Calculated properties

* Mn<sub>2</sub>O<sub>8</sub>V<sub>3</sub> [C2/m, monoclinic], double counting: fixed, bands: r2scan, kelvin: 600, wavelength: 633: r²SCAN+DMFT at 600 K with no U on the anions and a fixed double counting (remark: as a metal, which may be false) paramagnetic gap from the DMFT optics calculation 0.0 eV, DMFT-calculated reflectivity R at λ = 633 nm 22 %, optical absorption coefficient α at λ = 633 nm (DMFT) 9.3 per μm, ratio of DMFT to DFT optical spectral weight up to 0.5 eV 26 %, DMFT solar absorptance of a flat metal surface 79 %, DMFT luminous transmittance of a 10 nm thick metallic film 68 %
* As<sub>6</sub>Ba<sub>3</sub>Fe<sub>4</sub>Li<sub>2</sub> [Fmmm, orthorhombic], double counting: fixed, bands: r2scan, kelvin: 600, wavelength: 5000: r²SCAN+DMFT at 600 K with no U on the anions and a fixed double counting paramagnetic gap from the DMFT optics calculation 0.0 eV, DMFT-calculated reflectivity R at λ = 5000 nm 71 %, optical absorption coefficient α at λ = 5000 nm (DMFT) 15.2 per μm, ratio of DMFT to DFT optical spectral weight up to 0.5 eV 109 %, share of incident solar energy absorbed by a flat surface in DMFT 59 %, DMFT luminous transmittance of a 10 nm thick metallic film 47 %